Calculated properties

[strained cells' stresses (r2SCAN+rVV10)] ZnGeAsP in I212121, no. 24: longitudinal modulus used as AMSET input = 145 GPa
[strained cells' stresses (r2SCAN+rVV10)] ScBiTe3 in P2/m, no. 10, temperature: 600, bands: hse06, carriers: electrons, doping: 19: longitudinal modulus used as AMSET input = 54 GPa
[strained cells' stresses (r2SCAN+rVV10)] pyrite-type CdSe2 in Pa-3, no. 205, temperature: 600, bands: hse06, carriers: holes, doping: 19: longitudinal modulus used as AMSET input = 91 GPa
[strained cells' stresses (r2SCAN)] GaZn2NaTe4 in I-42m, no. 121: longitudinal modulus used as AMSET input = 54 GPa